Simulation summary

Task: estimate the r²SCAN result for europium tantalate (P2/c) (temp. 300 K).
Answer: frequency below which heat is carried in 100 nm grains (50%) 83 cm-1 and frequency below which heat is carried in 100 nm grains (90%) 345 cm-1

Task: estimate the r²SCAN+U result for CuCoGaO<sub>4</sub> (Imma) (temp. 300 K).
Answer: frequency below which heat is carried in 100 nm grains (50%) 103 cm-1 and frequency below which heat is carried in 100 nm grains (90%) 252 cm-1

Q: What does r²SCAN give for AuAsO4 (C2/c) (at 600 K)?
A: The frequency below which heat is carried in 100 nm grains (50%) is 57 cm-1 and the frequency below which heat is carried in 100 nm grains (90%) is 209 cm-1.

Q: What does r²SCAN+U give for CoBO3 (R-3c) (at 300 K)?
A: The frequency below which heat is carried in 100 nm grains (50%) is 210 cm-1 and the frequency below which heat is carried in 100 nm grains (90%) is 354 cm-1.

Q: What does r²SCAN+U give for Ni(VO)<sub>2</sub>(PO<sub>4</sub>)<sub>2</sub> (P2<sub>1</sub>/c) (temp. 600 K)?
A: The frequency below which heat is carried in 100 nm grains (50%) is 83 cm-1 and the frequency below which heat is carried in 100 nm grains (90%) is 401 cm-1.

Task: estimate the r²SCAN result for LaZn2PN4 (I-42m) (at 600 K).
Answer: frequency below which heat is carried in 100 nm grains (50%) 80 cm-1 and frequency below which heat is carried in 100 nm grains (90%) 287 cm-1

Q: What does r²SCAN give for Zn3Al2Se6 (R3) (at 300 K)?
A: The frequency below which heat is carried in 100 nm grains (50%) is 48 cm-1 and the frequency below which heat is carried in 100 nm grains (90%) is 96 cm-1.

Task: estimate the r²SCAN result for Ac<sub>2</sub>(CN<sub>2</sub>)S<sub>2</sub> (C2/m) (temp. 300 K).
Answer: frequency below which heat is carried in 100 nm grains (50%) 60 cm-1 and frequency below which heat is carried in 100 nm grains (90%) 121 cm-1

Q: What does r²SCAN give for BaB<sub>2</sub>S<sub>6</sub> (Cmce) (temp. 300 K)?
A: The frequency below which heat is carried in 100 nm grains (50%) is 68 cm-1 and the frequency below which heat is carried in 100 nm grains (90%) is 254 cm-1.

Q: What does r²SCAN give for Sr<sub>2</sub>ZnZrS<sub>5</sub> (Cmc2<sub>1</sub>) (temp. 300 K)?
A: The frequency below which heat is carried in 100 nm grains (50%) is 65 cm-1 and the frequency below which heat is carried in 100 nm grains (90%) is 158 cm-1.

Q: What does r²SCAN give for V3AsTe3 (P63/m) (at 600 K)?
A: The frequency below which heat is carried in 100 nm grains (50%) is 47 cm-1 and the frequency below which heat is carried in 100 nm grains (90%) is 114 cm-1.

Task: estimate the r²SCAN+U result for Y2MnF8 (C2/m) (at 300 K).
Answer: frequency below which heat is carried in 100 nm grains (50%) 87 cm-1 and frequency below which heat is carried in 100 nm grains (90%) 252 cm-1

Q: What does r²SCAN give for BaVO<sub>3</sub>Cl (Pnma) (temp. 300 K)?
A: The frequency below which heat is carried in 100 nm grains (50%) is 144 cm-1 and the frequency below which heat is carried in 100 nm grains (90%) is 479 cm-1.

Q: What does r²SCAN give for PtScTaO<sub>6</sub> (P4<sub>2</sub>nm) (temp. 600 K)?
A: The frequency below which heat is carried in 100 nm grains (50%) is 82 cm-1 and the frequency below which heat is carried in 100 nm grains (90%) is 204 cm-1.

Q: What does r²SCAN give for TbPS (Pnma) (temp. 600 K)?
A: The frequency below which heat is carried in 100 nm grains (50%) is 76 cm-1 and the frequency below which heat is carried in 100 nm grains (90%) is 170 cm-1.

Q: What does r²SCAN give for SrGe<sub>3</sub>S<sub>4</sub> (Pm) (temp. 300 K)?
A: The frequency below which heat is carried in 100 nm grains (50%) is 64 cm-1 and the frequency below which heat is carried in 100 nm grains (90%) is 149 cm-1.

Task: estimate the r²SCAN result for PtSiS (Pca2<sub>1</sub>) (temp. 300 K).
Answer: frequency below which heat is carried in 100 nm grains (50%) 90 cm-1 and frequency below which heat is carried in 100 nm grains (90%) 146 cm-1

Q: What does r²SCAN+U give for MnGaAlO4 (Cmcm) (at 300 K)?
A: The frequency below which heat is carried in 100 nm grains (50%) is 106 cm-1 and the frequency below which heat is carried in 100 nm grains (90%) is 238 cm-1.

Task: estimate the r²SCAN result for CaPdP<sub>2</sub>O<sub>7</sub> (Imma) (temp. 300 K).
Answer: frequency below which heat is carried in 100 nm grains (50%) 78 cm-1 and frequency below which heat is carried in 100 nm grains (90%) 239 cm-1

Task: estimate the r²SCAN+U result for Zn<sub>2</sub>MnSbO<sub>6</sub> (P1) (temp. 600 K).
Answer: frequency below which heat is carried in 100 nm grains (50%) 72 cm-1 and frequency below which heat is carried in 100 nm grains (90%) 258 cm-1

Task: estimate the r²SCAN+U result for Cr<sub>2</sub>TeO<sub>6</sub> (P4<sub>2</sub>/mnm) (temp. 300 K).
Answer: frequency below which heat is carried in 100 nm grains (50%) 139 cm-1 and frequency below which heat is carried in 100 nm grains (90%) 320 cm-1

Q: What does r²SCAN give for coesite (silicon(IV) oxide) (C2/c) (temp. 300 K)?
A: The frequency below which heat is carried in 100 nm grains (50%) is 123 cm-1 and the frequency below which heat is carried in 100 nm grains (90%) is 404 cm-1.

Task: estimate the r²SCAN+rVV10 result for indium(II) sulfide (P6<sub>3</sub>/mmc) (temp. 600 K).
Answer: frequency below which heat is carried in 100 nm grains (50%) 57 cm-1 and frequency below which heat is carried in 100 nm grains (90%) 96 cm-1

Q: What does r²SCAN give for BaMg<sub>2</sub>FeH<sub>8</sub> (P-3m1) (temp. 300 K)?
A: The frequency below which heat is carried in 100 nm grains (50%) is 87 cm-1 and the frequency below which heat is carried in 100 nm grains (90%) is 252 cm-1.

Q: What does r²SCAN give for MgGaN (P4/nmm) (temp. 600 K)?
A: The frequency below which heat is carried in 100 nm grains (50%) is 115 cm-1 and the frequency below which heat is carried in 100 nm grains (90%) is 351 cm-1.

Task: estimate the r²SCAN result for AuGeP (C2) (temp. 300 K).
Answer: frequency below which heat is carried in 100 nm grains (50%) 63 cm-1 and frequency below which heat is carried in 100 nm grains (90%) 99 cm-1

Task: estimate the r²SCAN+U result for Fe<sub>2</sub>Ge<sub>3</sub>O<sub>8</sub> (C2/m) (temp. 600 K).
Answer: frequency below which heat is carried in 100 nm grains (50%) 88 cm-1 and frequency below which heat is carried in 100 nm grains (90%) 287 cm-1

Task: estimate the r²SCAN result for CuAuF<sub>6</sub> (P2<sub>1</sub>/c) (temp. 300 K).
Answer: frequency below which heat is carried in 100 nm grains (50%) 59 cm-1 and frequency below which heat is carried in 100 nm grains (90%) 296 cm-1

Q: What does r²SCAN+U give for NiCoRhO4 (P4122) (at 600 K)?
A: The frequency below which heat is carried in 100 nm grains (50%) is 83 cm-1 and the frequency below which heat is carried in 100 nm grains (90%) is 192 cm-1.

Q: What does r²SCAN give for magnesium orthovanadate (R-3m) (temp. 300 K)?
A: The frequency below which heat is carried in 100 nm grains (50%) is 118 cm-1 and the frequency below which heat is carried in 100 nm grains (90%) is 319 cm-1.

Q: What does r²SCAN+rVV10 give for InAl<sub>2</sub>Sb<sub>3</sub> (Cc) (temp. 300 K)?
A: The frequency below which heat is carried in 100 nm grains (50%) is 56 cm-1 and the frequency below which heat is carried in 100 nm grains (90%) is 114 cm-1.

Q: What does r²SCAN give for NaP<sub>4</sub>N<sub>7</sub> (C2/c) (temp. 300 K)?
A: The frequency below which heat is carried in 100 nm grains (50%) is 141 cm-1 and the frequency below which heat is carried in 100 nm grains (90%) is 418 cm-1.